Computed values

Calculations on Li2O3Po (C2/m, #12) with r²SCAN yield a density of 6.38 g/cm³, an energy above competing phases of 137 meV/atom and a cohesive energy of 3.79 eV/atom.
Calculations on TbAuGa (P63/mmc) with r²SCAN yield a density of 11.30 g/cm³, an energy above competing phases of 40 meV/atom and a states at Fermi level of 0.41 per eV per atom.
With r²SCAN, we obtain for BaZrF6 (Fm-3m) a density of 2.90 g/cm³, an energy above competing phases of 82 meV/atom and a cohesive energy of 5.72 eV/atom.
Calculations on PtGeSe (Pca21) with r2SCAN+rVV10 yield a density of 10.45 g/cm³, an energy above competing phases of -201 meV/atom and a cohesive energy of 4.92 eV/atom. As measured, PtGeSe (Pca21) has a density of 10.57 g/cm³ (X-ray density).
With r2SCAN+rVV10, we obtain for B2F10H2Mg (P21/c, #14) a density of 2.49 g/cm³, an energy above competing phases of 20 meV/atom and a cohesive energy of 4.72 eV/atom.
With r2SCAN+rVV10, we obtain for IMg2Sb (R-3m, #166) a density of 4.34 g/cm³, an energy above competing phases of 110 meV/atom and a cohesive energy of 2.63 eV/atom.
Calculations on F6FeMg (P-1, #2) with r2SCAN+U yield a density of 3.36 g/cm³ and an energy above competing phases of 23 meV/atom.
Calculations on delafossite CuScO2 (R-3m) with r²SCAN yield a density of 4.59 g/cm³, an energy above competing phases of 10 meV/atom and a cohesive energy of 5.99 eV/atom.
Calculations on K2LaO7Ta2 (I4/mmm, #139) with r²SCAN yield a density of 6.60 g/cm³, a cohesive energy of 6.46 eV/atom and a states at Fermi level of 0.10 per eV per atom.
Calculations on In2Po4Ra (I422, #97) with r²SCAN yield a density of 7.17 g/cm³, an energy above competing phases of 9 meV/atom and a cohesive energy of 2.90 eV/atom.
With r²SCAN, we obtain for CdF6SnZn (P-421m, #113) a density of 5.27 g/cm³ and a cohesive energy of 3.67 eV/atom.
Calculations on TlAu2I3 (C2/m) with r2SCAN+rVV10 yield a density of 7.19 g/cm³ and a cohesive energy of 2.58 eV/atom.
Calculations on Hf2Nb5Pt (P4/mmm) with r²SCAN yield a density of 11.46 g/cm³, an energy above competing phases of 6 meV/atom, a cohesive energy of 6.63 eV/atom and a states at Fermi level of 1.03 per eV per atom.
Calculations on BaCrS2 (P4/nmm, #129) with r²SCAN yield a density of 4.32 g/cm³, a cohesive energy of 4.52 eV/atom and a states at Fermi level of 0.09 per eV per atom.
Calculations on Cl5Na2Pd (P-1, #2) with r²SCAN yield a density of 2.78 g/cm³, an energy above competing phases of 26 meV/atom and a cohesive energy of 2.93 eV/atom.
Calculations on Ga5Pd13 (C2/m, #12) with GGA-PBE yield a density of 10.57 g/cm³, an energy above competing phases of 1 meV/atom, a cohesive energy of 3.95 eV/atom and a states at Fermi level of 0.29 per eV per atom.
With r2SCAN+U, we obtain for CoLa2NiO6 (R-3, #148) a density of 7.12 g/cm³ and an energy above competing phases of -13 meV/atom.
With vdW-DF-cx, we obtain for CaSi2Zn (Cmcm, #63) a density of 3.62 g/cm³ and a states at Fermi level of 0.26 per eV per atom.
With r²SCAN, we obtain for PbFCl-type gadolinium oxide chloride a density of 6.62 g/cm³, an energy above competing phases of -155 meV/atom and a cohesive energy of 6.10 eV/atom.
Calculations on Al2As4Cs2V (P42/mcm, #132) with r2SCAN+rVV10 yield a density of 4.39 g/cm³, a cohesive energy of 3.57 eV/atom and a states at Fermi level of 0.125 per eV per atom.
Calculations on CuIr2Si3Sr2 (Amm2, #38) with r²SCAN yield a density of 7.77 g/cm³, a cohesive energy of 5.19 eV/atom and a states at Fermi level of 0.42 per eV per atom.
With r²SCAN, we obtain for CuHS (P213, #198) a density of 3.40 g/cm³, an energy above competing phases of 9 meV/atom and a cohesive energy of 3.26 eV/atom.
With r²SCAN, we obtain for ordered CaGe0.5Si0.5 (Amm2, #38) a density of 3.11 g/cm³, an energy above competing phases of 6 meV/atom, a cohesive energy of 3.86 eV/atom and a states at Fermi level of 0.35 per eV per atom.
With r²SCAN, we obtain for NSbTh (P4/nmm, #129) (non-spin-polarized) a density of 8.61 g/cm³, a cohesive energy of 5.90 eV/atom and a states at Fermi level of 0.184 per eV per atom.